We ran r²SCAN+rVV10 on rhombohedral Bi₂ScSr (R3̄m, rhombohedral) and found that its Sc–Bi nearest-neighbor distance is 3.02 Å and its Sr–Bi nearest-neighbor distance is 3.37 Å.